Calculated properties

Within HSE06 with spin–orbit coupling, a GaSb/Zn0.0625Cd0.9375Se heterostructure (substrate: GaSb(110)) (remark: this method failed a lab check: barrier for electrons) is found to have a CBO (Zn0.0625Cd0.9375Se relative to GaSb) of -0.675 eV.
Within HSE06 with spin–orbit coupling, In0.625Ga0.375As/In0.9375Ga0.0625P on In0.5Ga0.5As(001) is found to have a CBO (In0.9375Ga0.0625P relative to In0.625Ga0.375As) of 0.372 eV, a VBO (In0.625Ga0.375As relative to In0.9375Ga0.0625P) of 0.479 eV, a calculated Eg(In0.625Ga0.375As) of 0.542 eV and a calculated Eg(In0.9375Ga0.0625P) of 1.39 eV.
a GaAs0.0625P0.9375/AlP heterostructure (substrate: AlP(001)) was studied in HSE06 with spin–orbit coupling, where its CBO (AlP relative to GaAs0.0625P0.9375) equals -0.564 eV, its VBO (GaAs0.0625P0.9375 relative to AlP) equals 0.665 eV, its calculated Eg(GaAs0.0625P0.9375) equals 2.148 eV and its calculated Eg(AlP) equals 2.250 eV.
In0.4375Ga0.5625As/AlP on GaAs(110) was studied in HSE06 with spin–orbit coupling, where its CBO (AlP relative to In0.4375Ga0.5625As) equals 0.118 eV, its VBO (In0.4375Ga0.5625As relative to AlP) equals 1.13 eV, its calculated Eg(In0.4375Ga0.5625As) equals 0.804 eV and its calculated Eg(AlP) equals 2.05 eV.
a Hg0.0625Zn0.9375Te/MgS0.9375Se0.0625 heterostructure (substrate: InP(110)) was studied in HSE06 with spin–orbit coupling, where its CBO (MgS0.9375Se0.0625 relative to Hg0.0625Zn0.9375Te) equals -0.328 eV, its VBO (Hg0.0625Zn0.9375Te relative to MgS0.9375Se0.0625) equals 2.32 eV, its calculated Eg(Hg0.0625Zn0.9375Te) equals 1.78 eV and its calculated Eg(MgS0.9375Se0.0625) equals 3.78 eV.
an InAs0.75P0.25/In0.75Al0.25As heterostructure (substrate: InAs(110)) was studied in HSE06 with spin–orbit coupling, where its CBO (In0.75Al0.25As relative to InAs0.75P0.25) equals 0.152 eV, its VBO (InAs0.75P0.25 relative to In0.75Al0.25As) equals 0.00277 eV, its calculated Eg(InAs0.75P0.25) equals 0.442 eV and its calculated Eg(In0.75Al0.25As) equals 0.596 eV.
an In0.375Ga0.625As/In0.3125Al0.6875As0.625P0.375 heterostructure (substrate: In0.125Ga0.875As(001)) was studied in HSE06 with spin–orbit coupling, where its CBO (In0.3125Al0.6875As0.625P0.375 relative to In0.375Ga0.625As) equals 0.594 eV, its VBO (In0.375Ga0.625As relative to In0.3125Al0.6875As0.625P0.375) equals 0.585 eV, its calculated Eg(In0.375Ga0.625As) equals 0.792 eV and its calculated Eg(In0.3125Al0.6875As0.625P0.375) equals 1.97 eV.
a Hg0.0625Mg0.9375Te/In0.8125Al0.1875Sb heterostructure (substrate: CdS0.1875Te0.8125(110)) was studied in HSE06 with spin–orbit coupling (remark: this method failed a lab check: barrier for electrons), where its CBO (In0.8125Al0.1875Sb relative to Hg0.0625Mg0.9375Te) equals -0.948 eV.
Within HSE06 with spin–orbit coupling, In0.8125Al0.1875P/Cd0.4375Mg0.5625Se on ZnSe0.375Te0.625(110) (remark: this method failed a lab check: barrier for electrons) is found to have a CBO (Cd0.4375Mg0.5625Se relative to In0.8125Al0.1875P) of 0.126 eV.
Within HSE06 with spin–orbit coupling, an In0.5625Ga0.4375As0.125P0.875/GaAs heterostructure (substrate: GaAs(001)) is found to have a CBO (GaAs relative to In0.5625Ga0.4375As0.125P0.875) of -0.0519 eV, a VBO (In0.5625Ga0.4375As0.125P0.875 relative to GaAs) of -0.318 eV, a calculated Eg(In0.5625Ga0.4375As0.125P0.875) of 1.67 eV and a calculated Eg(GaAs) of 1.30 eV.
a CdTe/Hg0.0625Zn0.1875Mg0.75Te heterostructure (substrate: CdTe(001)) was studied in HSE06 with spin–orbit coupling, where its CBO (Hg0.0625Zn0.1875Mg0.75Te relative to CdTe) equals 0.668 eV, its VBO (CdTe relative to Hg0.0625Zn0.1875Mg0.75Te) equals 0.393 eV, its calculated Eg(CdTe) equals 1.27 eV and its calculated Eg(Hg0.0625Zn0.1875Mg0.75Te) equals 2.33 eV.
Within HSE06 with spin–orbit coupling, a Hg0.25Cd0.75Se/MgSe heterostructure (substrate: GaSb(001)) is found to have a CBO (MgSe relative to Hg0.25Cd0.75Se) of 1.59 eV, a VBO (Hg0.25Cd0.75Se relative to MgSe) of 0.850 eV, a calculated Eg(Hg0.25Cd0.75Se) of 0.918 eV and a calculated Eg(MgSe) of 3.36 eV.
Al0.75Ga0.25As0.5625Sb0.4375/Al0.0625Ga0.9375As0.4375Sb0.5625 on InP(001) was studied in HSE06 with spin–orbit coupling, where its CBO (Al0.0625Ga0.9375As0.4375Sb0.5625 relative to Al0.75Ga0.25As0.5625Sb0.4375) equals -0.345 eV, its VBO (Al0.75Ga0.25As0.5625Sb0.4375 relative to Al0.0625Ga0.9375As0.4375Sb0.5625) equals -0.421 eV, its calculated Eg(Al0.75Ga0.25As0.5625Sb0.4375) equals 1.544 eV and its calculated Eg(Al0.0625Ga0.9375As0.4375Sb0.5625) equals 0.777 eV.
a BaTiO3/BiScO3 heterostructure (substrate: BiScO3(001)) was studied in a dielectric-dependent hybrid with spin–orbit coupling (remark: this method failed a lab check: barrier for electrons), where its CBO (BiScO3 relative to BaTiO3) equals 0.935 eV.
Within HSE06 with spin–orbit coupling, an AlAs/ZnSe heterostructure (substrate: Ge(110)) (remark: this method failed a lab check: barrier for electrons) is found to have a CBO (ZnSe relative to AlAs) of -0.171 eV.
an In0.6875Ga0.3125P/In0.3125Al0.6875As heterostructure (substrate: InP(001)) was studied in HSE06 with spin–orbit coupling, where its CBO (In0.3125Al0.6875As relative to In0.6875Ga0.3125P) equals 0.410 eV, its VBO (In0.6875Ga0.3125P relative to In0.3125Al0.6875As) equals -0.030 eV, its calculated Eg(In0.6875Ga0.3125P) equals 1.329 eV and its calculated Eg(In0.3125Al0.6875As) equals 1.709 eV.
Within HSE06 with spin–orbit coupling, a Zn0.125Mg0.875Se/MgS0.25Se0.75 heterostructure (substrate: InP(001)) is found to have a CBO (MgS0.25Se0.75 relative to Zn0.125Mg0.875Se) of 0.128 eV, a VBO (Zn0.125Mg0.875Se relative to MgS0.25Se0.75) of 0.199 eV, a calculated Eg(Zn0.125Mg0.875Se) of 3.30 eV and a calculated Eg(MgS0.25Se0.75) of 3.62 eV.
a SrZr0.25Ti0.75O3/CaSnO3 heterostructure (substrate: NdGaO3(001)) was studied in a dielectric-dependent hybrid with spin–orbit coupling (remark: this method failed a lab check: barrier for electrons), where its CBO (CaSnO3 relative to SrZr0.25Ti0.75O3) equals 0.670 eV.
Within HSE06 with spin–orbit coupling, a Si0.4375Ge0.5Sn0.0625/Ge heterostructure (substrate: Ge(001)) is found to have a CBO (Ge relative to Si0.4375Ge0.5Sn0.0625) of 0.173 eV, a VBO (Si0.4375Ge0.5Sn0.0625 relative to Ge) of -0.229 eV, a calculated Eg(Si0.4375Ge0.5Sn0.0625) of 0.772 eV and a calculated Eg(Ge) of 0.716 eV.
Within a dielectric-dependent hybrid with spin–orbit coupling, a KNbO3/LaScO3 heterostructure (substrate: KNbO3(001)) (remark: this method failed a lab check: barrier for electrons) is found to have a CBO (LaScO3 relative to KNbO3) of 3.205 eV.
In0.0625Al0.1875Ga0.75P/GaP on Al0.8125Ga0.1875P(110) was studied in HSE06 with spin–orbit coupling, where its CBO (GaP relative to In0.0625Al0.1875Ga0.75P) equals 0.082 eV, its VBO (In0.0625Al0.1875Ga0.75P relative to GaP) equals -0.091 eV, its calculated Eg(In0.0625Al0.1875Ga0.75P) equals 2.214 eV and its calculated Eg(GaP) equals 2.205 eV.
Within HSE06 with spin–orbit coupling, a Zn0.125Mg0.875S/Zn0.3125Cd0.6875S heterostructure (substrate: GaAs(001)) is found to have a CBO (Zn0.3125Cd0.6875S relative to Zn0.125Mg0.875S) of -1.072 eV, a VBO (Zn0.125Mg0.875S relative to Zn0.3125Cd0.6875S) of -0.827 eV, a calculated Eg(Zn0.125Mg0.875S) of 4.251 eV and a calculated Eg(Zn0.3125Cd0.6875S) of 2.353 eV.
Within HSE06 with spin–orbit coupling, a Hg0.4375Cd0.5625S/Hg0.125Mg0.875Se heterostructure (substrate: InP(001)) is found to have a CBO (Hg0.125Mg0.875Se relative to Hg0.4375Cd0.5625S) of 1.129 eV, a VBO (Hg0.4375Cd0.5625S relative to Hg0.125Mg0.875Se) of 0.234 eV, a calculated Eg(Hg0.4375Cd0.5625S) of 1.268 eV and a calculated Eg(Hg0.125Mg0.875Se) of 2.630 eV.
a KTaO3/LaAl0.25Y0.75O3 heterostructure (substrate: PrScO3(001)) was studied in a dielectric-dependent hybrid with spin–orbit coupling (remark: this method failed a lab check: barrier for electrons), where its CBO (LaAl0.25Y0.75O3 relative to KTaO3) equals 2.867 eV.
Within HSE06 with spin–orbit coupling, an In0.5Ga0.5As/Al0.5Ga0.5As heterostructure (substrate: In0.25Al0.75As(001)) is found to have a CBO (Al0.5Ga0.5As relative to In0.5Ga0.5As) of 0.711 eV, a VBO (In0.5Ga0.5As relative to Al0.5Ga0.5As) of 0.292 eV, a calculated Eg(In0.5Ga0.5As) of 0.727 eV and a calculated Eg(Al0.5Ga0.5As) of 1.73 eV.
an InP/In0.5Al0.5As0.625P0.375 heterostructure (substrate: In0.5Al0.5As0.625P0.375(110)) was studied in HSE06 with spin–orbit coupling, where its CBO (In0.5Al0.5As0.625P0.375 relative to InP) equals 0.356 eV, its VBO (InP relative to In0.5Al0.5As0.625P0.375) equals 0.0408 eV, its calculated Eg(InP) equals 1.43 eV and its calculated Eg(In0.5Al0.5As0.625P0.375) equals 1.82 eV.